Simulation summary

1. α-CrSr2O4 (I4/mmm): DFT-PBE unit-cell volume 184.8 Å³, number of formula units Z 2, volume per atom 13.20 Å³
2. YAu (Cmcm): DFT-PBEsol conventional cell volume 184.5 Å³, number of formula units Z 4
3. HgNi2FeN (P4/mmm): DFT-r2SCAN unit cell volume 58.37 Å³, number of atoms in the cell 5, volume per atom 11.67 Å³
4. ZnSiPAs (I212121): DFT-HSE06 unit cell volume 325.3 Å³, number of atoms in the cell 16
5. V3MoSe8 (P-6m2): rVV10 unit-cell volume 253.7 Å³, number of atoms in the cell 12
6. Cu6AuPd (Fm-3m): EAM (force field) unit-cell volume 413.3 Å³, number of atoms in the cell 32
7. cobalt monoboride (P6_3/mmc): DFT-r2SCAN unit-cell volume (4 atoms) 32.00 Å³
8. Rh3MnY2Ge4 (P-4m2): DFT-r2SCAN unit-cell volume 177.5 Å³, number of formula units Z 1
9. HfS3C2N2 (C2/m): r2SCAN+rVV10 cell volume 680.3 Å³, number of atoms in the cell 32
10. B2 ZnCu: DFT-PBEsol volume of the conventional unit cell (Z = 1) 24.51 Å³
11. Mg2VO3 (C2/m): DFT-r2SCAN unit-cell volume (Z = 2) 113.7 Å³
12. K2SBrCl5 (I4mm): DFT-HSE06 unit cell volume (18 atoms) 495.4 Å³, volume per atom 27.52 Å³
13. Cu3AuLi4 (Pmm2): DFT-PBEsol unit cell volume 110.6 Å³, number of atoms in the cell 8
14. wurtzite carborundum: PET-MAD-S 1.6 (machine-learned potential) unit cell volume (4 atoms) 41.49 Å³, volume per atom 10.37 Å³
15. AuNi4Sc (F-43m): DFT-r2SCAN cell volume V (24 atoms) 308.2 Å³
16. Ga2RaBr6 (R3): PET-MAD-S 1.6+D3(BJ) (machine-learned potential) unit cell volume (hexagonal axes, 27 atoms) 954.6 Å³, volume per atom 35.35 Å³
17. Ti2Pd8Zn (C2/m): DFT-r2SCAN volume of the conventional unit cell (Z = 2) 328.0 Å³
18. AlB2-type tantalum diboride: DFT-PBE cell volume (Z = 1) 27.63 Å³
19. CsRbMg2Sb2 (P4mm): HSEsol unit cell volume 206.2 Å³, number of atoms in the cell 6
20. Bi3InCu2 (Amm2): DFT-PBEsol unit cell volume (12 atoms) 281.8 Å³, volume per atom 23.48 Å³
21. MoTiSe4 (Imma): DFT-PBEsol conventional cell volume 480.0 Å³, number of formula units Z 4
22. β-tellurium(VI) oxide: DFT-PBEsol unit-cell volume (hexagonal axes) 280.3 Å³, number of atoms in the cell 24
23. Sn3NiCu5Sb3 (R3): DFT-PBEsol volume of the conventional unit cell (hexagonal axes, 36 atoms) 657.8 Å³
24. platinum monogermanide (P2_13): HISS conventional cell volume (8 atoms) 128.1 Å³